Calculated properties

Compound; Symmetry; Case; Theory; Remark; Result; observed
Cu2OSe; I-42d; -; PET-OMat-S (machine-learned potential); -; "single-crystal elastic constant C11 92.02 GPa; single-crystal elastic constant C12 91.95 GPa; single-crystal elastic constant C13 97.15 GPa; single-crystal elastic constant C33 118.1 GPa; single-crystal elastic constant C44 -23.24 GPa"; -
ordered In0.4Ga0.6As; Imm2; biaxially strained by +2% in the (001) plane; revPBE0; -; calculated band gap Eg 1.1 eV; In0.4Ga0.6As (alloy, F-43m): band gap 0.9 eV (polycrystal, direct, n-type, extrapolated to 0 K, optical absorption)
Mg3Ge2 (100); P43212; 8.0 Å slab; LDA; doubtful: it includes the strain energy of another functional's geometry; E_surf 0.7 J/m2; -
Ca3BCNBr2; Pnma; -; r2SCAN; -; "shortest B–N distance 1.36 Å; shortest B–C distance 1.45 Å; shortest Ca–N distance 2.38 Å; shortest Ca–C distance 2.56 Å; shortest Ca–Br distance 2.91 Å"; -
a-Ge20As46Se34 (at.%); -; -; r2SCAN+rVV10; a learned potential made the glass; "material density 4.594 g cm⁻³; elastic modulus (E) 24.2 GPa; mean coordination number 2.86; average bond length d_avg 2.448 Å; ΔE_form -0.0298 eV/atom"; -
SrGa12O19; P63/mmc; -; r2SCAN; -; "K/μ 2.31; vl 7.11 km/s; transverse sound velocity 3.72 km/s; average elastic wave velocity vm 4.16 km/s; ΘD 569 K; minimum lattice contribution to the thermal conductivity 1.7 W/(m·K)"; -
wurtzite AlN; P63mc; gallium atom occupying an aluminum lattice site (Ga_Al); HSE06; shallow levels aren't counted; most favorable charge state for all EF from VBM to CBM 0 e; -
film of Ge4As2Te7(0001) on Bi2Te2S(0001); -; -; r2SCAN+rVV10 with HSE06 band edges; -; valence band discontinuity ΔEv (positive if higher in Ge4As2Te7) 0.735 eV; -
YCo2NiB; P4/mmm; on the lattice of YRh2NiB; r2SCAN; -; "average nearest-neighbour interatomic distance 2.207 Å; mean distance between the cobalt site and the 2 closest atoms 2.090 Å"; -
ScNiZn (130); Cmcm; spin polarisation off; r2SCAN+rVV10; -; E_surf 1.7 J/m2; -
Ca2AgGa12; P4/nbm; -; r2SCAN; -; "⟨V_Bader⟩(Ca) 14.8 Å3; ⟨V_Bader⟩(Ag) 19.8 Å3; ⟨V_Bader⟩(Ga) 20.5 Å3"; -
Ti3GaN; Cmcm; -; r2SCAN; -; "shear modulus μ 114 GPa; elastic modulus (E) 279 GPa"; -
Li4NI; P4/nmm; -; PBEsol+D3(BJ); -; lowest optical phonon frequency at Γ (imaginary shown as negative) -267.2 cm⁻¹; -
LuPO4(100) covered by trigonal La2O3(0001); -; -; r2SCAN+rVV10; -; "interface separation energy 1.54 J/m2; minimum atom–atom distance between film and substrate 2.10 Å; interfacial dipole -1.11 eV"; -
SrAu4Ge2; C2/m; -; r2SCAN; -; "width of the hyperbolic region 0.00 eV; average interband contribution to Im(ε) in the 800–2500 nm range 29"; -
BaZrO3; R-3c; barium vacancy (V_Ba), growth conditions giving the lowest defect formation energy; r2SCAN with HSE06 band edges; -; "defect formation energy ΔHD,q (q = +2, EF = EV) 3.28 eV; defect formation energy ΔHD,q (q = -1, EF = EV) 4.42 eV; defect formation energy ΔHD,q (q = -2, EF = EV) 5.06 eV"; -
NiZnGe; P4/nmm; -; SG4; -; density of states within about 0.2 eV of the Fermi energy 0.539 states/eV per atom; -
Al6Ge5; R-3c; temperature: 300 K; r2SCAN; -; "median MFP of heat-carrying phonons 190 nm; κ-weighted median phonon speed 3.0 km/s; τ_median of heat-conducting phonons 44 ps"; -
GaPSe4; I-4; -; r2SCAN+rVV10; -; "mean onsite force constant of the gallium atoms 154 N/m; mean onsite force constant of the phosphorus atoms 280 N/m; mean onsite force constant of the selenium atoms 132 N/m"; -
FeNiP (10-10); P-62m; Fe termination above P; r2SCAN; -; m_loc of the uppermost Fe sites 2.63 μ_B; -
SrMgSb; I4/mmm; -; r2SCAN; -; V/N 30 Å³/atom; -
AgCu2PS4; Pmn21; -; r2SCAN; -; "CBM shift per unit temperature at 300 K excluding lattice expansion -0.30 meV/K; fixed-lattice zero-point renormalisation of the conduction band edge -77 meV; phonon-induced CBM shift at T = 300 K in a fixed cell -128 meV"; -
NiSe2; P-3m1; biaxially strained by -1.2% in the (0001) plane; HSE06+D3(BJ); -; "density of states within about 0.2 eV of the Fermi energy 0.333 states/eV per atom; avg. Fermi velocity vF 5.836 10⁵ m/s; total energy per atom referenced to zero strain 3.291 meV atom⁻¹; average in-plane stress (tensile positive) -2.661 GPa"; -
Gd5Tc2O12; C2/m; -; r2SCAN shifted to the HSE06 gap; -; "zero-frequency electronic refractive index 2.52; high-frequency dielectric constant 6.37; refractive index at 589 nm 2.19; Δn(λ → ∞) 0.764; birefringence at 589 nm 0.376; direct absorption onset at α = 1 μm⁻¹ 1.28 eV"; -
Fe2MnGa; I4/mmm; -; r2SCAN; -; "absorptive part of the interband relative permittivity at 0.5 eV 41; absorptive part of the interband relative permittivity at 0.75 eV 38; absorptive part of the interband relative permittivity at 1 eV 25; absorptive part of the interband relative permittivity at 1.25 eV 22; absorptive part of the interband relative permittivity at 1.5 eV 21; absorptive part of the interband relative permittivity at 2 eV 15"; -
Ca2PdAuN; P4/mmm; -; r2SCAN; -; "absorptive part of the interband relative permittivity at 0.5 eV 34; absorptive part of the interband relative permittivity at 0.75 eV 17; absorptive part of the interband relative permittivity at 1 eV 8.7; absorptive part of the interband relative permittivity at 1.25 eV 7.7; absorptive part of the interband relative permittivity at 1.5 eV 8.2; absorptive part of the interband relative permittivity at 2 eV 17"; -
SrSO3; Pnma; -; r2SCAN; -; "S 3p electron count per atom (filled states) 2.1; occupied S 3p band centre relative to the VBM -5.26 eV; O 2p electron count per atom (filled states) 5.0; occupied O 2p band centre relative to the VBM -3.32 eV"; -
In2S3; C2/m; constrained to the Sn2S3 lattice; LDA; -; lowest optical phonon frequency at Γ (imaginary shown as negative) -93.55 cm⁻¹; -
ScZrPt2Zn2; P-3m1; -; r2SCAN; -; "Sc 3d electron count per atom (filled states) 2.0; occupied Sc 3d band center relative to the Fermi level -2.24 eV; Zr 4d electron count per atom (filled states) 3.2; occupied Zr 4d band center relative to the Fermi level -2.57 eV; Pt 5d electron count per atom (filled states) 9.1; occupied Pt 5d band center relative to the Fermi level -3.52 eV"; -
wolframite-type GaTaO4; P2/c; tantalum vacancy (V_Ta), growth conditions giving the lowest defect formation energy; r2SCAN with HSE06 band edges; further charges may be stable; "defect formation energy ΔHD,q (q = +3, EF = EV) 3.92 eV; defect formation energy ΔHD,q (q = +2, EF = EV) 4.90 eV; defect formation energy ΔHD,q (q = +1, EF = EV) 6.24 eV; defect formation energy ΔHD,q (q = 0, EF = EV) 7.42 eV; defect formation energy ΔHD,q (q = -1, EF = EV) 9.46 eV; defect formation energy ΔHD,q (q = -2, EF = EV) 12.52 eV"; -
C16H26Cu2N4O12; P-1; -; r2SCAN+rVV10; -; "C45 4.0 GPa; C46 -2.0 GPa; C56 6.9 GPa"; -
Ni8Ge; I4/mmm; -; r2SCAN; -; "density of states within about 0.2 eV of the Fermi energy 0.979 states/eV per atom; degree of spin polarisation around EF -58.66 %; highest spin magnetic moment among all atomic sites 0.563 μ_B"; -